First-principles data

Within r2SCAN+U, K3Mn2O8 (R-3m) is found to have an electrons per atom (filled shells, K 3p) of 6.0, a band centre from the Fermi level (filled shells, K 3p) of -12.56 eV, an electrons per atom (filled shells, Mn 3d) of 4.7, a band centre from the Fermi level (filled shells, Mn 3d) of -5.73 eV, an electrons per atom (filled shells, O 2p) of 4.7 and a band centre from the Fermi level (filled shells, O 2p) of -3.67 eV.
Within DFT (r2SCAN), ScHfGaGe3 (Amm2) is found to have an elongation of the equilibrium shape of 1.01, a flatness of the equilibrium shape of 1.09, a share of the equilibrium shape on its main form of face of 30 %, a mean surface energy of the equilibrium shape of 1.24 J/m², a formation energy of a 5 nm particle of -0.360 eV per atom and a sphericity of the equilibrium shape of 0.95.